First-principles data

DFT-r2SCAN gives nickeline (NiAs) a total magnetic moment per formula unit of 0.00 Bohr magnetons.
DFT-r2SCAN predicts that V2O5 (Pnnm, orthorhombic) has a total magnetic moment per formula unit of 0.00 μB.
DFT-r2SCAN gives Co21Mn2B6 (Fm-3m, cubic) a magnetic moment of 36.26 μB per formula unit.
r²SCAN+rVV10 gives RuCdBr6 (P312, trigonal) a net moment of 0.00 μB/formula unit.
DFT-r2SCAN predicts that Sr2ZnGe3P6O24 (P1, triclinic) has a total spin moment of 0.00 μB/formula unit.
r²SCAN+U predicts that BaMnF6 (R-3m) (remark: the magnetic order is undecided) has a magnetic moment of 3.00 μB/formula unit.
vdW-DF2 gives NbV3S12 (P1) (remark: another spin order may be lower) a total magnetic moment of 0.75 μB/formula unit.
r²SCANh gives ZrAg3F7 (Cm, monoclinic) a total magnetic moment per formula unit of 0.00 Bohr magnetons.